* SrNiO$_3$ (P6$_3$mc): PBEsol static ε$_r$ 18
* antiperovskite Mg$_3$AsN, n-type carriers: HSE06 + SOC (S²σ/τ)_max at room temperature 14 ×10¹⁰ W/(m K² s), (S²σ/τ)_max at T = 600 K 42 ×10¹⁰ W/(m K² s), (S²σ/τ)_max at T = 900 K 78 ×10¹⁰ W/(m K² s)
* Ba$_2$Pd$_4$Ge$_3$As (P$\bar{4}$m2): r2SCAN compression modulus 79 GPa
* NaCrZr$_2$F$_{11}$ (C2/m): HSE06 largest sphere-integrated Cr moment magnitude 3.16 μ_B
* MgIn$_2$F$_8$ (C2/m): r2SCAN volume 12 A^3/atom
* LiC2O2 (C2/m), S on O's site, site 4h at 0 0.26 0.5, in the growth that favours it most: r²SCAN with HSE06 band edges formation energy (E$_F$ = E$_g$/2) 0.84 eV
* InSe(0001) [P6$_3$/mmc] on top of SnF$_4$(001): r²SCAN+rVV10 W$_{sep}$ 0.160 J m-2, shortest nearest-neighbour distance across the interface 2.93 Å, interface dipole (ID) -1.22 eV
* Bi$_3$Sb$_2$Te$_2$ (C2/m): r²SCAN+rVV10 Fermi-level density of states g(E$_F$) in the presence of SOC 0.42 per eV per atom